Calculated properties

[HSE] orthorhombic BeSiN2 (Pna21), +0.75% biaxial strain in the (001) plane: distance from Si to its farthest first-shell neighbor = 1.748 Å, relative change in the (001) interplanar spacing = -0.229 %